Calculated properties

Compound, Space group, System, Theory, Remark, Result
CdTeSe2, "C2/m, No. 12", -, DFT-LDA, -, energy of formation -0.19 eV/atom
Sr2Cd2As3, "C2/m, No. 12", -, r2SCAN meta-GGA, -, density 5.582 g/cm³; mean distance to the nearest neighbour 2.811 Å; lattice constant a 16.60 Å; lattice constant b 4.477 Å; lattice constant c 12.42 Å; β of the conventional cell 126.4 °
Y4N2S3, Pnnm, "S vacancy, site 4g at 0.3 0.8 0", r2SCAN with HSE06 band edges, further charges may be stable, transition level above valence band (+2/+1) 1.93 eV; transition level below conduction band (+2/+1) 0.20 eV; transition level below conduction band (+1/0) 0.05 eV
Cu2MgSiSe4, I-42m, at 300 K, r2SCAN meta-GGA, -, lattice thermal conductivity (a) 4.8 W/(m K); lattice thermal conductivity (b) 4.8 W/(m K); lattice thermal conductivity (c) 4.0 W/(m K)